Calculated properties

HSEsol gives MgCd₇Te₈ (F4̄3m, #216) a conventional cell volume of 2176 Å³, a number of formula units Z of 4 and a volume per atom of 34.00 Å³.
r²SCAN gives K₂MgC₄ (I4̄2d, #122) a conventional cell volume of 583.5 Å³, a number of formula units Z of 4 and a volume per atom of 20.84 Å³.
GGA-PBEsol gives CaSiTeO6 (P-6c2) a conventional cell volume (18 atoms) of 214.7 Å³ and a volume per atom of 11.93 Å³.
r2SCAN+rVV10 gives Hg2WO4 (C2/c) a conventional cell volume (28 atoms) of 446.0 Å³.
PET-OMat-S (machine-learned potential) predicts that Ta7Cr (C2/m) has a conventional cell volume (Z = 2) of 279.8 Å³.
r2SCAN+U gives NiCr2O4 (Fd-3m) a conventional cell volume (56 atoms) of 577.9 Å³ and a volume per atom of 10.32 Å³.
revPBE+D3 gives vacancy-ordered double perovskite cesium hexaiodotellurate(IV) a conventional cell volume of 1620 Å³ and a number of atoms in the cell of 36.
r2SCAN+rVV10 gives zinc-blende ZnPo a conventional cell volume of 248.6 Å³ and a number of atoms in the cell of 8.
r²SCAN gives Pb₃Sn₂SeTe₄ (Imm2, #44) a conventional cell volume of 661.8 Å³ and a number of formula units Z of 2.
r²SCAN predicts that HfTa₃Ge₂ (Fmm2, #42) has a conventional cell volume of 413.9 Å³ and a number of atoms in the cell of 24.
GGA-PBEsol predicts that RbLiZnS2 (I-4m2) (remark: doubtful: it relaxed to a cell whose proportions differ from the given one's by over 8%) has a conventional cell volume of 210.1 Å³, a number of formula units Z of 2 and a volume per atom of 21.01 Å³.
revPBE gives ScTaO₄ (scandium orthotantalate) (Cmc2₁, #36) a conventional cell volume (Z = 4) of 318.2 Å³.
r2SCAN+rVV10 predicts that NaGe₃P₃ (Pmc2₁, #26) has a conventional cell volume (Z = 2) of 311.8 Å³.
GGA-PBE predicts that Y₂InGaO₆ (P6̄m2, #187) has a conventional cell volume of 137.2 Å³, a number of formula units Z of 1 and a volume per atom of 13.72 Å³.
r2SCAN+rVV10 gives V5O4(PO4)2 (P-1) a conventional cell volume of 192.5 Å³ and a number of atoms in the cell of 19.
EAM (force field) predicts that CoNi₃ (I4/mmm, #139) has a conventional cell volume of 87.70 Å³ and a number of formula units Z of 2.
r²SCAN gives TiNiSi₂ (Pmn2₁, #31) a conventional cell volume (Z = 2) of 102.6 Å³ and a volume per atom of 12.82 Å³.
PET-MAD-S 1.6 (machine-learned potential) predicts that BaSiF (R3̄m, #166) has a conventional cell volume (hexagonal axes, 18 atoms) of 411.7 Å³ and a volume per atom of 22.87 Å³.
SCAN predicts that δ-tantalum(III) nitride has a conventional cell volume (8 atoms) of 84.17 Å³ and a volume per atom of 10.52 Å³.
PET-MAD-S 1.6+D3(BJ) (machine-learned potential) predicts that W3MoS8 (Pmm2) has a conventional cell volume of 215.0 Å³, a number of formula units Z of 1 and a volume per atom of 17.92 Å³.
HSE predicts that orthorhombic perovskite samarium scandium oxide has a conventional cell volume (20 atoms) of 252.8 Å³.
r²SCAN predicts that VCoIr (P2₁/m, #11) has a conventional cell volume (6 atoms) of 76.92 Å³.
GGA-PBEsol gives SnHf₃O₈ (Immm, #71) a conventional cell volume of 296.0 Å³ and a number of atoms in the cell of 24.
r²SCAN predicts that La2Ir2O7 (Pnnm) has a conventional cell volume (Z = 2) of 291.7 Å³.